Computed values

Sr2OTe [I-42d]; r²SCAN; magnetic moment 0.00 μB per formula unit
RhAsSe [P213]; r2SCAN+rVV10; magnetic moment 0.00 μB/formula unit
MnFeIr₄Ga₂ intermetallic [P4/mmm]; r²SCAN; magnetic moment 9.05 μB per formula unit
B2 strontium sulfide; HSE; magnetic moment per formula unit 0.00 μB
CsKP [P-3m1]; r2SCAN+rVV10; total spin moment 0.07 μB/formula unit
cesium bismuth molybdate [P2/c]; r²SCAN; magnetic moment per formula unit 0.00 μB
GdTe3 [Cmcm]; r²SCAN; total moment μ_tot 0.00 μB per formula unit
lithium molybdenum iron oxide (Li₂MoFe₃O₈) [Cmc2₁]; r²SCAN (remark: another spin order may be lower); magnetic moment per formula unit 4.00 μB
C₁₄H₁₆Cu₂N₈S₄ [P1̄]; r2SCAN+D3(BJ) (remark: other calculations of this phase find no net moment); magnetic moment per formula unit 2.00 μB
cerium gold silicide (CeAuSi) [P6̄m2]; r²SCAN; total magnetic moment per formula unit 1.18 μ_B
LTT La₂NiO₄; HSE; total spin moment per formula unit 0.00 μB
Sr2ZnS3 [Pnma]; r²SCAN; total spin moment 0.00 μB per formula unit
manganese tantalum tungsten oxide (MnTaWO₆) [P4₂nm]; GGA-PBE; total spin moment 0.00 μB per formula unit
NiAuGa [P4mm]; r2SCAN+rVV10; total moment μ_tot 0.00 μB per formula unit
Li12AgTi5Si6O29 [Cmm2]; r²SCAN (remark: the magnetic order is undecided); magnetic moment 1.00 μB/formula unit
IrCo₂NiAl₄ intermetallic [P4/mmm]; r²SCAN (remark: another spin order may be lower); total spin moment 1.11 μB/formula unit
WTiS₃Te [P3m1]; PBEsol+SOC; magnetic moment per formula unit 0.00 μB
Ni₃Pt₂Au intermetallic [P4/mmm]; r²SCAN; net moment per formula unit 3.25 μB
germanium ditelluride [I4̄2d]; r²SCAN; total magnetic moment 0.00 μB per formula unit
CuAs2O4 [P42/mbc]; r²SCAN; net moment 1.00 μB/formula unit
magnesium cadmium copper oxide (MgCdCu₂O₄) [R3m]; r²SCAN (remark: another spin order may be lower); total magnetic moment 1.97 μB/formula unit
Rb4MgO3 [P-1]; r2SCAN+rVV10; net magnetic moment 0.00 μB/formula unit
Sn₃O₂F₂ [P2₁/c]; r2SCAN+rVV10; magnetic moment 0.00 μB per formula unit
FeIr4Zn [P4/mmm]; GGA-PBEsol (remark: not the ground state); total magnetic moment 1.91 μB per formula unit
manganese palladium arsenide (MnPdAs) [Pnma]; r²SCAN; magnetic moment 4.02 μB/formula unit
CuSn3As5 [C2/c]; r2SCAN+rVV10; total spin moment 0.00 μB per formula unit
sanmartinite (zinc tungstate); HSE; total magnetic moment per formula unit 0.00 μ_B
TaWN2 [Pnma]; r²SCAN; total spin moment per formula unit 0.00 μB
sodium ruthenium fluoride (NaRuF₅) [C2/c]; r²SCAN; magnetic moment per formula unit 0.00 μB
AlB₁₂C₆N₁₀ [Amm2]; r²SCAN; total magnetic moment per formula unit 0.00 μB
MnHfSi [Cmcm]; GGA-PBEsol (remark: another spin order may be lower); total magnetic moment 1.16 μB/formula unit
Ag₅RhCo₆Al₄ intermetallic [Fmm2]; r²SCAN (remark: doubtful: it relaxed to a cell whose proportions differ from the given one's by over 8%; another spin order may be lower); total spin moment 9.59 μB/formula unit